Ni2SiO3(O2) (P-6m2) / r²SCAN+U / largest atomic moment 1.68 μB / magnetisation 0.00 T / lead of parallel spins over the best other order -14 meV per magnetic atom
Bi2IrVTe6 (R-3m) / r²SCAN+rVV10 (remark: the magnetic order is undecided) / largest atomic moment 2.60 μB / magnetisation 0.12 T / size of the spin polarisation at Fermi level 40 % / lead of parallel spins over the best other order 0.0 meV per magnetic atom
Ba2NiAlN3 (Pca21) / r2SCAN / largest atomic moment 1.04 μB / magnetisation 0.00 T / lead of parallel spins over the best other order -38 meV per magnetic atom
Fe4O5 (Cmcm) / r2SCAN (remark: the magnetic order is undecided) / largest atomic moment 3.68 μB / magnetisation 0.58 T / size of the spin polarisation at Fermi level 24 % / lead of parallel spins over the best other order -96 meV per magnetic atom